ScTi2N2 [C2/m]
functional: DFT-r2SCAN
mass per unit volume: 4.62 g/cm^3
decomposition energy ΔEd (compound minus competing phases): 68 meV per atom
crystal binding energy relative to isolated atoms: 6.26 eV atom⁻¹
electronic density of states at the Fermi level N(EF): 0.34 per eV per atom

La3Al5O12 garnet
functional: DFT-r2SCAN
mass per unit volume: 5.18 g/cm^3
decomposition energy ΔEd (compound minus competing phases): 70 meV per atom
crystal binding energy relative to isolated atoms: 6.66 eV atom⁻¹